Computed values

MgAl2Se4 (R-3m)
functional: a fit to the RPA's screening (on r2SCAN's bands)
inverse screening length: 1.19 Å⁻¹

KZnP (P63/mmc)
functional: a fit to the RPA's screening (on r2SCAN's bands)
inverse screening length: 1.17 Å⁻¹

CaAg2GeS4 (Pmn21, No. 31)
functional: a fit to the RPA's screening (on r2SCAN's bands)
inverse screening length: 1.24 Å⁻¹

LiAlH4 (I-4)
functional: a fit to the RPA's screening (on r2SCAN's bands)
inverse screening length: 1.06 Å⁻¹